When Pt₄PdNi₅ intermetallic in P4/mmm is calculated with r²SCAN, the cell volume is 130.7 Å³ and the number of atoms in the cell is 10.
We ran PBEsol on SnCu₂ intermetallic in I4/mmm and found that its cell volume (6 atoms) is 91.27 Å³ and its volume per atom is 15.21 Å³.
When MgYSn2 in P4/mmm is calculated with vdW-DF, the cell volume is 105.4 Å³, the number of formula units Z is 1 and the volume per atom is 26.34 Å³.
We ran r²SCAN on NbWMo₂ intermetallic in Imm2 and found that its cell volume (Z = 2) is 129.7 Å³ and its volume per atom is 16.21 Å³.
We ran r2SCAN+D4 on SbAs₂S₃I₃ in P2₁ and found that its cell volume (18 atoms) is 570.2 Å³.
We ran AM05 on AlB2-type ScB2 in P6/mmm and found that its cell volume is 29.51 Å³, its number of atoms in the cell is 3 and its volume per atom is 9.838 Å³.
When YPt2Al3 in P6/mmm is calculated with TPSS, the cell volume (6 atoms) is 104.9 Å³.
We ran PBEsol on Mg₂STe in I-42d and found that its cell volume (16 atoms) is 438.3 Å³.
We ran PBE on zinc thiogallate (ZnGa₂S₄) in Ama2 and found that its cell volume is 612.1 Å³, its number of formula units Z is 4 and its volume per atom is 21.86 Å³.
When SrRuIrGa₂ intermetallic in I-4m2 is calculated with PET-OMat-S (machine-learned potential), the cell volume (10 atoms) is 197.1 Å³.
When HfTi₅N₄ (hafnium titanium nitride) in C2/m is calculated with r²SCAN, the cell volume is 235.8 Å³ and the number of atoms in the cell is 20.
We ran r²SCAN on epsilon-zirconium dihydride and found that its cell volume (Z = 2) is 54.96 Å³.